Within PET-MAD-S 1.6 (machine-learned potential), Pb2InN (space group Cmcm) is found to have a unit cell volume (16 atoms) of 376.1 Å³.
Within DFT-PBE, Li2TaNbO6 (space group C2) is found to have a unit cell volume of 249.9 Å³ and a number of atoms in the cell of 20.